La2Rh2Sb [#71] | r2SCAN | energy above hull 68 meV/atom | cohesive energy 5.24 eV/atom | states at Fermi level 0.45 per eV per atom | unenhanced Sommerfeld coefficient 5.35 mJ/(mol K²) | density 8.63 g/cm³ | formation energy with spin-orbit coupling -0.982 eV/atom
LaMgZnGa2 [#119] | r2SCAN | energy above hull 7 meV/atom | cohesive energy 3.11 eV/atom | states at Fermi level 0.28 per eV per atom | unenhanced Sommerfeld coefficient 3.30 mJ/(mol K²) | density 5.81 g/cm³